First-principles data

rock-salt LaSb (Fm-3m, cubic) / PBE / mean density of states in a window of roughly ±0.2 eV centred on E_F 0.132 states/eV per atom
bcc K, -2% uniaxial strain along [110] / r2SCAN / mean density of states in a window of roughly ±0.2 eV centred on E_F 0.710 states/eV per atom / average Fermi velocity 8.913 10⁵ m/s / unscreened plasma energy averaged over polarisation directions 4.239 eV / ⟨ρλ⟩ (orientational average) 22.93 10⁻¹⁶ Ω m² / strain energy per atom -1.562 meV/atom / longitudinal stress in uniaxial tension (+) or compression (−) 0.068 GPa [lab value: unstrained K (bcc, Im-3m): plasma energy 3.72 eV (optical)]
hcp Nb / PBEsol / mean density of states in a window of roughly ±0.2 eV centred on E_F 1.349 states/eV per atom / average Fermi velocity 4.862 10⁵ m/s
Ti2AlC MAX phase (P63/mmc) / PBEsol / mean density of states in a window of roughly ±0.2 eV centred on E_F 0.336 states/eV per atom